Simulation summary

Within r2SCAN meta-GGA, ScZrGa2 (Amm2, orthorhombic) is found to have a Sc 3d orbital occupancy per atom of 1.7, a barycentre of the filled part of the Sc 3d band referenced to the Fermi energy of -1.32 eV, a Zr 4d orbital occupancy per atom of 3.0, a barycentre of the filled part of the Zr 4d band referenced to the Fermi energy of -1.51 eV, a Ga 4s orbital occupancy per atom of 1.1 and a barycentre of the filled part of the Ga 4s band referenced to the Fermi energy of -6.45 eV.
Within r2SCAN+U, Ca2MnTiO6 (P2_1/c, monoclinic) (absolute temperature 600 K) is found to have a frequency at which the normalised accumulated lattice thermal conductivity reaches 50% of 96 cm-1 and a frequency at which the normalised accumulated lattice thermal conductivity reaches 90% of 343 cm-1.